With r2SCAN+rVV10, we obtain for Fr2KAs (P6_3/mmc) an energy above hull of 0.0 meV/atom, a density of 5.13 g/cm³ and a formation energy with spin-orbit coupling of -0.430 eV/atom.
Calculations on UAuSb2 (P4/nmm) with r2SCAN meta-GGA (remark: One compound that might be among its lowest competing phases, UAu6 (structure by analogy, space group C2/c, with 14 atoms in its primitive cell), went uncalculated, so the energy above the hull may be too low) yield an energy above hull of 0.0 meV/atom.
Calculations on C12H14Cl2O5S (P-1) with r2SCAN+rVV10 yield an energy above hull of 225 meV/atom, a cohesive energy of 4.64 eV/atom and a density of 1.63 g/cm³.
With r2SCAN+U, we obtain for Ba2V3F12 (P-1) an energy above hull of 10 meV/atom and a density of 4.65 g/cm³.
With r2SCAN meta-GGA, we obtain for CaLaAgS3 (Pnma) an energy above hull of 92 meV/atom, a cohesive energy of 4.79 eV/atom and a density of 4.59 g/cm³.
Calculations on Sn3GeTe4 (R3m) with r2SCAN+rVV10 yield an energy above hull of 19 meV/atom, a cohesive energy of 3.27 eV/atom, a density of 6.25 g/cm³ and a formation energy with spin-orbit coupling of -0.199 eV/atom.
Calculations on Na2SnCl6 (P2_1/c) with r2SCAN+rVV10 yield an energy above hull of 0.0 meV/atom, a cohesive energy of 3.17 eV/atom, a density of 2.89 g/cm³ and a formation energy with spin-orbit coupling of -1.661 eV/atom.
Calculations on LiMnCl4 (P-1) with r2SCAN+U+rVV10 yield an energy above hull of 0.0 meV/atom and a density of 2.65 g/cm³.
Calculations on CsTlInCl3 (C2/m) with r2SCAN+rVV10 yield an energy above hull of 82 meV/atom, a cohesive energy of 3.10 eV/atom, a density of 4.62 g/cm³ and a formation energy with spin-orbit coupling of -1.447 eV/atom.
With r2SCAN+U, we obtain for BaUMoO6 (C2/c) an energy above hull of 126 meV/atom and a density of 6.21 g/cm³.
Calculations on Rb5Au2OCl (Immm) with r2SCAN+rVV10 yield an energy above hull of 84 meV/atom, a cohesive energy of 2.69 eV/atom, a density of 4.53 g/cm³ and a formation energy with spin-orbit coupling of -0.888 eV/atom.
Calculations on Na3Tl3CdCl8 (R-3m) with r2SCAN+rVV10 yield an energy above hull of 37 meV/atom, a cohesive energy of 3.09 eV/atom, a density of 4.34 g/cm³ and a formation energy with spin-orbit coupling of -1.569 eV/atom.